## CoNbAl6 (C2/m)
DFT (LDA) results
conventional cell volume (16 atoms): 228.8 Å³

## orthorhombic ordered Si0.5Ge0.5 (Pmma, no. 51)
PET-MAD-S 1.6 (machine-learned potential) results
cell volume (4 atoms): 85.56 Å³